Simulation summary

- La3IrAu2 (space group C2/m): r²SCAN 5d-projected electron count per Au site in the occupied bands 9.6, centroid of the occupied Au 5d PDOS (EF = 0) -5.08 eV
- NaRu3O8 (space group P-3m1): r²SCAN shear modulus of elasticity 30 GPa, E-modulus 75 GPa
- Cs2PoI6 (space group Fm-3m), (111) facet, 20.3 Å thin film: HSEsol calculated Eg 2.49 eV
- Mn3Fe(PO4)4 (space group Cm): r²SCAN+U 3d-projected electron count per Mn site in the occupied bands 4.9, centre of gravity of the occupied Mn 3d states with respect to the top of the valence band -3.41 eV, 3d-projected electron count per Fe site in the occupied bands 5.6, centre of gravity of the occupied Fe 3d states with respect to the top of the valence band -6.03 eV, 3p-projected electron count per P site in the occupied bands 1.0, centre of gravity of the occupied P 3p states with respect to the top of the valence band -5.58 eV
- ordered Cd0.5Zn0.5S (space group Pmc2_1): HSE06 calculated Eg 2.62 eV
- RbGe3As3 (space group Pnma), substitutional S impurity at the As site, on the 4c site with fractional coordinates (0.12, 0.25, 0.42): r²SCAN+rVV10 with HSE06 band edges zero-phonon line for electron capture in charge state 0 0.65 eV, structural relaxation energy after a defect of charge 0 captures an electron 0.56 eV, mean energy of the phonons coupled to electron capture by a center of charge 0 14 meV, S (Huang–Rhys, lower bound) for e⁻ capture at q = 0 39.9, classical electron capture barrier for charge state 0 0.00 eV
- Li2TcI6 (space group R-3): r²SCAN+rVV10 in-plane electron effective mass m*ab 3.3 m₀, me* along c 2.8 m₀
- Y2(SeO3)3 (space group P-1): r²SCAN wavenumber of the highest-lying longitudinal polar phonon 926 cm⁻¹
- LaPS (space group Pnma): HSE06 with spin–orbit coupling ratio of a-axis electrical conductivity to relaxation time at 600 K without doping 0.0069 ×10¹⁸ per Ω m s, ratio of a-axis electrical conductivity to relaxation time at 900 K without doping 0.12 ×10¹⁸ per Ω m s, undoped electrical conductivity over relaxation time along the b axis at 600 K 0.0065 ×10¹⁸ per Ω m s, undoped electrical conductivity over relaxation time along the b axis at 900 K 0.12 ×10¹⁸ per Ω m s, c-axis electrical conductivity per relaxation time σ/τ of the undoped material at 600 K 0.0048 ×10¹⁸ per Ω m s, c-axis electrical conductivity per relaxation time σ/τ of the undoped material at 900 K 0.083 ×10¹⁸ per Ω m s
- Cs5CuO2Te (space group P4/mmm), 1.5 GPa: PBEsol softest optical mode frequency at q = 0 (negative if unstable) 30.38 cm⁻¹
- BiHfNbO6 (space group P4_2nm): r²SCAN 6s-projected electron count per Bi site in the occupied bands 1.8, centre of gravity of the occupied Bi 6s states with respect to the top of the valence band -7.92 eV, 6p-projected electron count per Bi site in the occupied bands 1.2, centre of gravity of the occupied Bi 6p states with respect to the top of the valence band -4.50 eV, 5d-projected electron count per Hf site in the occupied bands 1.6, centre of gravity of the occupied Hf 5d states with respect to the top of the valence band -4.05 eV
- Sc4SnTe4 (space group C2/m): r²SCAN+rVV10 44 component of the elastic stiffness tensor in Voigt notation 28.6 GPa, 55 component of the elastic stiffness tensor in Voigt notation 32.3 GPa, 66 component of the elastic stiffness tensor in Voigt notation 40.3 GPa, 15 component of the elastic stiffness tensor in Voigt notation -0.3 GPa, 25 component of the elastic stiffness tensor in Voigt notation -6.8 GPa, 35 component of the elastic stiffness tensor in Voigt notation 15.3 GPa